With DFT-r2SCAN, we obtain for In2TeO6 (indium tellurate) [Pnnm] a distance to the next valence band of 0.00 eV. With r2SCAN+rVV10, we obtain for the chalcopyrite MgGeAs2(100)/chalcopyrite MgGeP2(001) interface, fit 4 a work of separation of 2.56 J/m² and a shortest distance across of 2.41 Å. With r2SCAN+U, we obtain for Zn3Mn2Si4O14 [C2/c] an energy above hull of 82 meV/atom and a density of 4.09 g/cm³. With DFT-r2SCAN, we obtain for TaCa2Li3S6 [C2/m] an energy above hull of 40 meV/atom, a cohesive energy of 4.59 eV/atom, a density of 3.34 g/cm³ and a formation energy with spin-orbit coupling of -1.705 eV/atom. With DFT-r2SCAN, we obtain for Ni3Zr2Si5 [Ibam] (remark: metallic, and in good metals electrons carry most of the heat) a bulk over shear modulus of 2.86, a longitudinal sound speed of 6.56 km/s, a transverse sound speed of 3.20 km/s, a mean sound speed of 3.60 km/s, a Debye temperature of 447 K and a minimum lattice thermal conductivity of 1.3 W/(m K). Calculations on the neutral S vacancy (V_S) (site 5 of 7) in Cd8S7Se [P3m1] (cell size N_atoms = 48) with HSE12 yield a theoretical widest gap near the Fermi level of 2.235 eV and a theoretical gap between filled and empty levels of 2.235 eV. With r2SCAN+rVV10, we obtain for the fcc Al(100)/cubic KZnF3(100) interface (remark: this method failed a lab check: work of separation) a work of separation of 0.646 J/m². With r2SCAN+U, we obtain for NbVO4 [P2/c] a vibrational free energy (50 K) of 71 meV/atom, a vibrational free energy (100 K) of 70 meV/atom, a vibrational free energy (200 K) of 64 meV/atom, a vibrational free energy (298 K) of 50 meV/atom, a vibrational free energy (600 K) of -26 meV/atom and a vibrational free energy (1000 K) of -183 meV/atom. Calculations on Ca12SrBa3 [P4/mmm] with DFT-r2SCAN yield a cohesive energy of 2.02 eV/atom and a density of 2.12 g/cm³. Calculations on MoLa3As5 [P4bm] with r2SCAN+rVV10 yield a density of 6.54 g/cm³, an energy above competing phases of 97 meV/atom, a cohesive energy of 5.00 eV/atom and a states at Fermi level of 0.27 per eV per atom. Calculations on Zr5HfN3(010) [Cmmm] (terminated by Zr over Zr2N2 and Hf) with DFT-r2SCAN yield a tensile surface stress averaged over directions of 1.7 N/m. With DFT-r2SCAN, we obtain for RaV2O6 [C222] an energy above hull of 0.0 meV/atom, a cohesive energy of 5.91 eV/atom, a density of 4.74 g/cm³ and a formation energy with spin-orbit coupling of -2.817 eV/atom.